zirconium tin carbide Zr3SnC (Cmcm)
functional: DFT (r2SCAN)
bulk modulus: 133 GPa

iron cobalt germanide Fe8Co2Ge (C2/m)
functional: DFT (r2SCAN)
bulk modulus: 169 GPa

Pd2Au2Zn3 intermetallic (C2/m)
functional: DFT (r2SCAN)
bulk modulus: 133 GPa

Y2Ni2Zn3 intermetallic (C2/m)
functional: DFT (r2SCAN)
bulk modulus: 95 GPa

calcium manganese oxide Ca2Mn2O7 (P-1)
functional: r2SCAN+U
bulk modulus: 79 GPa

Nb4AuC2Sb (P-6m2)
functional: DFT (r2SCAN)
bulk modulus: 187 GPa

NiPtGa intermetallic (Pnma)
functional: DFT (r2SCAN)
bulk modulus: 203 GPa

NaCl-type YbS
functional: PBE0
bulk modulus: 58 GPa
lab value: bulk modulus = 72 GPa (298 K)